Task: estimate the PBEsol result for K$_2$PdS$_2$ (space group Cmc2$_1$).
Answer: unit cell volume 485.8 Å³, number of formula units Z 4 and volume per atom 24.29 Å³

Q: What does vdW-DF3-opt2 give for Zr$_6$PtAl$_2$ (space group P$\bar{6}$2m)?
A: The unit cell volume (9 atoms) is 185.5 Å³ and the volume per atom is 20.61 Å³.

Task: estimate the r²SCAN result for CsPbBrCl$_2$ perovskite (space group P4/mmm).
Answer: unit cell volume (Z = 1) 191.2 Å³

Task: estimate the PBEsol result for AlInGa₂As₄ (space group Pm, #6).
Answer: unit cell volume 192.6 Å³ and number of atoms in the cell 8